Simulation summary

r2SCAN meta-GGA run on V8N (P42/mnm) finished: F_vib including zero-point energy at 50 K = 51 meV/atom, F_vib including zero-point energy at 100 K = 49 meV/atom, F_vib including zero-point energy at 200 K = 39 meV/atom, F_vib including zero-point energy at 298 K = 20 meV/atom, F_vib including zero-point energy at 600 K = -79 meV/atom, F_vib including zero-point energy at 1000 K = -267 meV/atom
r2SCAN meta-GGA run on stannic pyrophosphate (SnP2O7) (P-1, #2) finished: F_vib including zero-point energy at 50 K = 98 meV/atom, F_vib including zero-point energy at 100 K = 96 meV/atom, F_vib including zero-point energy at 200 K = 89 meV/atom, F_vib including zero-point energy at 298 K = 76 meV/atom, F_vib including zero-point energy at 600 K = 6 meV/atom, F_vib including zero-point energy at 1000 K = -137 meV/atom
r2SCAN meta-GGA run on Nd2Ti2O5S2 (I4/mmm, #139) finished: F_vib including zero-point energy at 50 K = 56 meV/atom, F_vib including zero-point energy at 100 K = 55 meV/atom, F_vib including zero-point energy at 200 K = 44 meV/atom, F_vib including zero-point energy at 298 K = 25 meV/atom, F_vib including zero-point energy at 600 K = -71 meV/atom, F_vib including zero-point energy at 1000 K = -255 meV/atom
r2SCAN meta-GGA run on strontium magnesium tungstate (Sr2MgWO6) (I4/m, #87) finished: F_vib including zero-point energy at 50 K = 62 meV/atom, F_vib including zero-point energy at 100 K = 60 meV/atom, F_vib including zero-point energy at 200 K = 49 meV/atom, F_vib including zero-point energy at 298 K = 30 meV/atom, F_vib including zero-point energy at 600 K = -64 meV/atom, F_vib including zero-point energy at 1000 K = -245 meV/atom
r2SCAN meta-GGA run on LiCaSb (Pnma, #62) finished: F_vib including zero-point energy at 50 K = 35 meV/atom, F_vib including zero-point energy at 100 K = 31 meV/atom, F_vib including zero-point energy at 200 K = 13 meV/atom, F_vib including zero-point energy at 298 K = -16 meV/atom, F_vib including zero-point energy at 600 K = -146 meV/atom, F_vib including zero-point energy at 1000 K = -377 meV/atom
r2SCAN meta-GGA run on strontium hexahydroxocuprate(II) (Sr2Cu(OH)6) (P21/c, #14) finished: F_vib including zero-point energy at 50 K = 158 meV/atom, F_vib including zero-point energy at 100 K = 156 meV/atom, F_vib including zero-point energy at 200 K = 148 meV/atom, F_vib including zero-point energy at 298 K = 134 meV/atom, F_vib including zero-point energy at 600 K = 63 meV/atom, F_vib including zero-point energy at 1000 K = -78 meV/atom
r2SCAN meta-GGA run on In2S3 (R-3) finished: F_vib including zero-point energy at 50 K = 34 meV/atom, F_vib including zero-point energy at 100 K = 30 meV/atom, F_vib including zero-point energy at 200 K = 11 meV/atom, F_vib including zero-point energy at 298 K = -18 meV/atom, F_vib including zero-point energy at 600 K = -149 meV/atom, F_vib including zero-point energy at 1000 K = -382 meV/atom
r2SCAN meta-GGA run on barium thiocyanate (Ba(SCN)2) (C2/c, #15) finished: F_vib including zero-point energy at 50 K = 81 meV/atom, F_vib including zero-point energy at 100 K = 77 meV/atom, F_vib including zero-point energy at 200 K = 59 meV/atom, F_vib including zero-point energy at 298 K = 32 meV/atom, F_vib including zero-point energy at 600 K = -83 meV/atom, F_vib including zero-point energy at 1000 K = -288 meV/atom
r2SCAN+U run on pyrochlore Mn2Sc2O7 finished: F_vib including zero-point energy at 50 K = 74 meV/atom, F_vib including zero-point energy at 100 K = 74 meV/atom, F_vib including zero-point energy at 200 K = 67 meV/atom, F_vib including zero-point energy at 298 K = 54 meV/atom, F_vib including zero-point energy at 600 K = -21 meV/atom, F_vib including zero-point energy at 1000 K = -176 meV/atom
r2SCAN+rVV10 run on PdSe2Br6 (P-1, #2) finished: F_vib including zero-point energy at 50 K = 20 meV/atom, F_vib including zero-point energy at 100 K = 12 meV/atom, F_vib including zero-point energy at 200 K = -19 meV/atom, F_vib including zero-point energy at 298 K = -60 meV/atom, F_vib including zero-point energy at 600 K = -233 meV/atom, F_vib including zero-point energy at 1000 K = -520 meV/atom
r2SCAN meta-GGA run on LiSr2CoN2 (P42/mnm, #136) finished: F_vib including zero-point energy at 50 K = 50 meV/atom, F_vib including zero-point energy at 100 K = 48 meV/atom, F_vib including zero-point energy at 200 K = 34 meV/atom, F_vib including zero-point energy at 298 K = 12 meV/atom, F_vib including zero-point energy at 600 K = -95 meV/atom, F_vib including zero-point energy at 1000 K = -295 meV/atom
r2SCAN+U run on KCr(C2O4)2·2H2O (C2/m) finished: F_vib including zero-point energy at 50 K = 148 meV/atom, F_vib including zero-point energy at 100 K = 146 meV/atom, F_vib including zero-point energy at 200 K = 138 meV/atom, F_vib including zero-point energy at 298 K = 124 meV/atom, F_vib including zero-point energy at 600 K = 57 meV/atom, F_vib including zero-point energy at 1000 K = -77 meV/atom
r2SCAN+rVV10 run on Hg2SiTe4 (I-4, #82) finished: F_vib including zero-point energy at 50 K = 20 meV/atom, F_vib including zero-point energy at 100 K = 12 meV/atom, F_vib including zero-point energy at 200 K = -20 meV/atom, F_vib including zero-point energy at 298 K = -63 meV/atom, F_vib including zero-point energy at 600 K = -237 meV/atom, F_vib including zero-point energy at 1000 K = -528 meV/atom
r2SCAN meta-GGA run on ZnMo2O7 (P21) finished: F_vib including zero-point energy at 50 K = 71 meV/atom, F_vib including zero-point energy at 100 K = 68 meV/atom, F_vib including zero-point energy at 200 K = 55 meV/atom, F_vib including zero-point energy at 298 K = 35 meV/atom, F_vib including zero-point energy at 600 K = -62 meV/atom, F_vib including zero-point energy at 1000 K = -244 meV/atom
r2SCAN meta-GGA run on Sm3WO6(BO3) (P63) finished: F_vib including zero-point energy at 50 K = 75 meV/atom, F_vib including zero-point energy at 100 K = 74 meV/atom, F_vib including zero-point energy at 200 K = 64 meV/atom, F_vib including zero-point energy at 298 K = 47 meV/atom, F_vib including zero-point energy at 600 K = -38 meV/atom, F_vib including zero-point energy at 1000 K = -205 meV/atom
r2SCAN+rVV10 run on CrTeS4 (P2/m, #10) finished: F_vib including zero-point energy at 50 K = 40 meV/atom, F_vib including zero-point energy at 100 K = 38 meV/atom, F_vib including zero-point energy at 200 K = 24 meV/atom, F_vib including zero-point energy at 298 K = 1 meV/atom, F_vib including zero-point energy at 600 K = -113 meV/atom, F_vib including zero-point energy at 1000 K = -323 meV/atom
r2SCAN meta-GGA run on rubidium difluorophosphate (RbPO2F2) (Pnma, #62) finished: F_vib including zero-point energy at 50 K = 71 meV/atom, F_vib including zero-point energy at 100 K = 66 meV/atom, F_vib including zero-point energy at 200 K = 47 meV/atom, F_vib including zero-point energy at 298 K = 21 meV/atom, F_vib including zero-point energy at 600 K = -95 meV/atom, F_vib including zero-point energy at 1000 K = -301 meV/atom
r2SCAN meta-GGA run on Ba3SrMg2Si4O14 (Cm) finished: F_vib including zero-point energy at 50 K = 78 meV/atom, F_vib including zero-point energy at 100 K = 76 meV/atom, F_vib including zero-point energy at 200 K = 66 meV/atom, F_vib including zero-point energy at 298 K = 50 meV/atom, F_vib including zero-point energy at 600 K = -35 meV/atom, F_vib including zero-point energy at 1000 K = -200 meV/atom
r2SCAN+rVV10 run on BiInTe (Pnma, #62) finished: F_vib including zero-point energy at 50 K = 15 meV/atom, F_vib including zero-point energy at 100 K = 6 meV/atom, F_vib including zero-point energy at 200 K = -27 meV/atom, F_vib including zero-point energy at 298 K = -72 meV/atom, F_vib including zero-point energy at 600 K = -255 meV/atom, F_vib including zero-point energy at 1000 K = -558 meV/atom
r2SCAN meta-GGA run on thallium(I) dihydrogen phosphite (TlH2PO3) (Pna21, #33) finished: F_vib including zero-point energy at 50 K = 131 meV/atom, F_vib including zero-point energy at 100 K = 127 meV/atom, F_vib including zero-point energy at 200 K = 112 meV/atom, F_vib including zero-point energy at 298 K = 91 meV/atom, F_vib including zero-point energy at 1000 K = -165 meV/atom
r2SCAN+rVV10 run on tin(II) sulfate (SnSO4) (P-1, #2) finished: F_vib including zero-point energy at 50 K = 84 meV/atom, F_vib including zero-point energy at 100 K = 81 meV/atom, F_vib including zero-point energy at 200 K = 68 meV/atom, F_vib including zero-point energy at 298 K = 48 meV/atom, F_vib including zero-point energy at 600 K = -45 meV/atom, F_vib including zero-point energy at 1000 K = -220 meV/atom
r2SCAN meta-GGA run on Sr3CaO4 (Pm-3m) finished: F_vib including zero-point energy at 50 K = 43 meV/atom, F_vib including zero-point energy at 100 K = 40 meV/atom, F_vib including zero-point energy at 200 K = 27 meV/atom, F_vib including zero-point energy at 298 K = 4 meV/atom, F_vib including zero-point energy at 600 K = -108 meV/atom, F_vib including zero-point energy at 1000 K = -314 meV/atom
r2SCAN meta-GGA run on Gd2SCl4 (C2/c, #15) finished: F_vib including zero-point energy at 50 K = 29 meV/atom, F_vib including zero-point energy at 100 K = 24 meV/atom, F_vib including zero-point energy at 200 K = 3 meV/atom, F_vib including zero-point energy at 298 K = -29 meV/atom, F_vib including zero-point energy at 600 K = -169 meV/atom, F_vib including zero-point energy at 1000 K = -416 meV/atom
r2SCAN meta-GGA run on Co3Ni (P63/mmc) finished: F_vib including zero-point energy at 50 K = 40 meV/atom, F_vib including zero-point energy at 100 K = 39 meV/atom, F_vib including zero-point energy at 200 K = 26 meV/atom, F_vib including zero-point energy at 298 K = 4 meV/atom, F_vib including zero-point energy at 600 K = -106 meV/atom, F_vib including zero-point energy at 1000 K = -311 meV/atom
r2SCAN+rVV10 run on Ba2Ca2As2O (I4/mmm, #139) finished: F_vib including zero-point energy at 50 K = 29 meV/atom, F_vib including zero-point energy at 100 K = 24 meV/atom, F_vib including zero-point energy at 200 K = 3 meV/atom, F_vib including zero-point energy at 298 K = -29 meV/atom, F_vib including zero-point energy at 600 K = -171 meV/atom, F_vib including zero-point energy at 1000 K = -419 meV/atom
r2SCAN meta-GGA run on HgCd3O4 (Pmn21) finished: F_vib including zero-point energy at 50 K = 43 meV/atom, F_vib including zero-point energy at 100 K = 38 meV/atom, F_vib including zero-point energy at 200 K = 19 meV/atom, F_vib including zero-point energy at 298 K = -9 meV/atom, F_vib including zero-point energy at 600 K = -136 meV/atom, F_vib including zero-point energy at 1000 K = -363 meV/atom
r2SCAN+rVV10 run on CsSmMnSe3 (Cmcm) finished: F_vib including zero-point energy at 50 K = 21 meV/atom, F_vib including zero-point energy at 100 K = 15 meV/atom, F_vib including zero-point energy at 200 K = -13 meV/atom, F_vib including zero-point energy at 298 K = -51 meV/atom, F_vib including zero-point energy at 600 K = -214 meV/atom, F_vib including zero-point energy at 1000 K = -489 meV/atom
r2SCAN meta-GGA run on caustic potash (KOH) (P21/c, #14) finished: F_vib including zero-point energy at 50 K = 128 meV/atom, F_vib including zero-point energy at 100 K = 126 meV/atom, F_vib including zero-point energy at 200 K = 113 meV/atom, F_vib including zero-point energy at 298 K = 92 meV/atom, F_vib including zero-point energy at 600 K = -3 meV/atom, F_vib including zero-point energy at 1000 K = -179 meV/atom
r2SCAN+rVV10 run on caesium auride oxide (Cs3AuO) (P63/mmc, #194) finished: F_vib including zero-point energy at 50 K = 13 meV/atom, F_vib including zero-point energy at 100 K = 1 meV/atom, F_vib including zero-point energy at 200 K = -39 meV/atom, F_vib including zero-point energy at 298 K = -90 meV/atom, F_vib including zero-point energy at 600 K = -291 meV/atom, F_vib including zero-point energy at 1000 K = -617 meV/atom
r2SCAN+rVV10 run on SiTe2 (I-42d) finished: F_vib including zero-point energy at 50 K = 30 meV/atom, F_vib including zero-point energy at 100 K = 23 meV/atom, F_vib including zero-point energy at 200 K = -2 meV/atom, F_vib including zero-point energy at 298 K = -38 meV/atom, F_vib including zero-point energy at 600 K = -190 meV/atom, F_vib including zero-point energy at 1000 K = -450 meV/atom
r2SCAN meta-GGA run on Nb2Ir2GaSb (I-42d, #122) finished: F_vib including zero-point energy at 50 K = 32 meV/atom, F_vib including zero-point energy at 100 K = 29 meV/atom, F_vib including zero-point energy at 200 K = 11 meV/atom, F_vib including zero-point energy at 298 K = -17 meV/atom, F_vib including zero-point energy at 600 K = -146 meV/atom, F_vib including zero-point energy at 1000 K = -376 meV/atom
r2SCAN+U run on trititanium pentaoxide (Ti3O5) (C2/m, #12) finished: F_vib including zero-point energy at 50 K = 71 meV/atom, F_vib including zero-point energy at 100 K = 70 meV/atom, F_vib including zero-point energy at 200 K = 63 meV/atom, F_vib including zero-point energy at 298 K = 50 meV/atom, F_vib including zero-point energy at 600 K = -26 meV/atom, F_vib including zero-point energy at 1000 K = -182 meV/atom